Simulation summary

[MACE-MPA-0 (machine-learned potential)] BaCaRuAlO₆ [F-43m] (remark: not the ground state): unit-cell volume = 481.0 Å³, number of formula units Z = 4
[GGA-PBEsol] TiCrNi6 [Pmm2]: unit-cell volume (Z = 1) = 87.19 Å³, volume per atom = 10.90 Å³
[mBEEF] Ir2NiSi6 [P-3m1]: unit-cell volume = 129.0 Å³, number of formula units Z = 1, volume per atom = 14.33 Å³
[r2SCAN+rVV10] TlYGeBr₆ [P312]: unit-cell volume (9 atoms) = 312.0 Å³
[GGA-PBE] TiNbMo₂ [Imm2]: unit-cell volume (Z = 2) = 131.5 Å³
[vdW-DF2] ordered Mg₀.₇₅Zn₀.₂₅CN₂ [R-3m]: unit-cell volume (hexagonal axes) = 546.3 Å³, number of atoms in the cell = 48
[HSE06] SrLaAg₂Sn₂ [P-3m1]: unit-cell volume (Z = 1) = 167.7 Å³
[PBEsol, at 300 K with vibrations, on the crystal relaxed again in that] infinite-layer LaNiO₂: unit-cell volume (4 atoms) = 51.48 Å³, volume per atom = 12.87 Å³
[r²SCAN] LaCeIr₂Ga₆ [Amm2]: unit-cell volume (20 atoms) = 388.8 Å³
[SevenNet-0 (machine-learned potential)] CsCl-type CuZr: unit-cell volume (Z = 1) = 35.06 Å³
[r²SCAN] TaNbMoC2 [R3m]: unit-cell volume (hexagonal axes, Z = 3) = 185.7 Å³, volume per atom = 12.38 Å³
[r²SCAN] Hf₂Ti₃S₂ [C2/c]: unit-cell volume (28 atoms) = 458.1 Å³, volume per atom = 16.36 Å³
[rSCAN] HfTa [P-3m1]: unit-cell volume = 80.42 Å³, number of atoms in the cell = 4
[HSE06] Fe2AgMg3 [P4/mmm] (remark: doubtful): unit-cell volume (Z = 1) = 103.6 Å³
[PET-OMat-S (machine-learned potential)] AuLiAl₄ [Cccm]: unit-cell volume (24 atoms) = 396.5 Å³
[r2SCAN+U] Li₅Fe₇O₁₂ [C2]: unit-cell volume (Z = 2) = 440.2 Å³
[r²SCAN] HgGa₂SeTe₃ [P1]: unit-cell volume (7 atoms) = 217.8 Å³, volume per atom = 31.12 Å³
[GGA-PBEsol] CaAgZnSi2 [I-4m2]: unit-cell volume = 179.4 Å³, number of formula units Z = 2
[GGA-PBEsol] Au₂SnSb [R-3m]: unit-cell volume (hexagonal axes, 12 atoms) = 270.5 Å³
[GGA-PBEsol] CaCdAsI [P-6m2]: unit-cell volume = 134.1 Å³, number of formula units Z = 1, volume per atom = 33.52 Å³
[r²SCAN] YPt4Ga [P-6m2]: unit-cell volume (6 atoms) = 107.9 Å³, volume per atom = 17.99 Å³
[HSE06] LaIr₂AsSi [I4mm]: unit-cell volume = 177.1 Å³, number of formula units Z = 2, volume per atom = 17.71 Å³
[rigid-ion Morse (force field)] Ba₂ZrTiO₆ [P4mm] (remark: doubtful): unit-cell volume = 137.7 Å³, number of formula units Z = 1
[GGA-PBEsol] Ag₂Au₆Sn [Immm]: unit-cell volume (18 atoms) = 315.3 Å³, volume per atom = 17.52 Å³